First-principles data

compound, space group, theory, result
CuSiAsTe, Pmn2_1, r2SCAN meta-GGA, conventional cell volume (Z = 2) 185.0 Å³; volume per atom 23.12 Å³
PbSnSTe, R3m, DFT (PBE), conventional cell volume (hexagonal axes) 364.3 Å³; number of atoms in the cell 12
cubic ZnZrF6, -, r2SCAN+rVV10, conventional cell volume 518.5 Å³; number of formula units Z 4
α′-Ag3In, -, PET-OMat-S (machine-learned potential), conventional cell volume 76.01 Å³; number of atoms in the cell 4
CuTi8N4, C2/m, r2SCAN meta-GGA, conventional cell volume (Z = 2) 321.4 Å³
SrZrP2O8, C2/m, MACE-MPA-0 (machine-learned potential), conventional cell volume (Z = 2) 352.6 Å³; volume per atom 14.69 Å³
Fe7Pt, Im-3m, r2SCAN meta-GGA, conventional cell volume 197.9 Å³; number of formula units Z 2
CuNi4O5, C2/m, r2SCAN+U, conventional cell volume 185.4 Å³; number of atoms in the cell 20; volume per atom 9.270 Å³
ordered Cd0.8Zn0.2Te, I-4m2, r2SCAN meta-GGA, conventional cell volume (20 atoms) 677.1 Å³
Ca2AuZn3, R-3m, DFT (PBEsol), "conventional cell volume (hexagonal axes, 18 atoms) 346.7 Å³"
MgHf4Zn, P4/mmm, DFT (PBEsol), conventional cell volume 123.0 Å³; number of formula units Z 1
NbRhPtAg, I-4m2, HSE06 hybrid DFT, conventional cell volume (Z = 2) 123.7 Å³
In2Si2O7, P2_1/c, MACE-MPA-0+D3(BJ) (machine-learned potential), conventional cell volume 266.1 Å³; number of atoms in the cell 22; volume per atom 12.10 Å³
Tl2CeI6, R-3, r2SCAN+rVV10, "conventional cell volume (hexagonal axes, 27 atoms) 1163 Å³"
RbNb2O5, Cmmm, r2SCAN meta-GGA, conventional cell volume (Z = 2) 204.1 Å³; volume per atom 12.76 Å³
CoGaGe, P2_1/m, r2SCAN meta-GGA, conventional cell volume (Z = 2) 87.06 Å³
C4H10F4SiS2, P2_1/c, DFT-LDA, conventional cell volume 758.6 Å³; number of formula units Z 4; volume per atom 9.031 Å³
SrAg2Zn, R3m, SevenNet-l3i5 (machine-learned potential), conventional cell volume (hexagonal axes) 297.2 Å³; number of atoms in the cell 12; volume per atom 24.77 Å³
Hf16Ti6IrAsO48, Cmmm, r2SCAN meta-GGA, conventional cell volume (Z = 2) 1699 Å³
GaAl6P7, R3m, vdW-DF3-opt2, conventional cell volume (hexagonal axes) 871.2 Å³; number of atoms in the cell 42
rhombohedral YOF, -, DFT (PBEsol), "conventional cell volume (hexagonal axes, 18 atoms) 232.2 Å³"
RbSn4P3O12, F-43c, DFT (PBE), conventional cell volume 3104 Å³; number of formula units Z 8
W2Nb5, R-3m, r2SCAN meta-GGA, "conventional cell volume (hexagonal axes, 21 atoms) 362.2 Å³"
Ra(NH3)2(BH4)2, Pnc2, r2SCAN+rVV10, conventional cell volume (38 atoms) 381.1 Å³; volume per atom 10.03 Å³
MnFe7, Fm-3m, r2SCAN+rVV10, conventional cell volume (32 atoms) 394.5 Å³
Mo4NiGaC2, P-6m2, rSCAN, conventional cell volume (Z = 1) 102.8 Å³
Ti2GaGe2, P4/mbm, r2SCAN meta-GGA, conventional cell volume 161.2 Å³; number of formula units Z 2
TaAu, P4/nmm, PET-OMAD-S (machine-learned potential), conventional cell volume 68.67 Å³; number of formula units Z 2
X2-Y2SiO5, C2/c, DFT (PBEsol), conventional cell volume 847.6 Å³; number of atoms in the cell 64
HfZr2S2Te2Se2, Cm, rVV10, conventional cell volume (18 atoms) 486.1 Å³
cubic perovskite RbCaH3, -, DFT-LDA, conventional cell volume 85.25 Å³; number of formula units Z 1
Bi2Te3-type In2Te3, -, PBE+D3(BJ), "conventional cell volume (hexagonal axes, Z = 3) 449.7 Å³"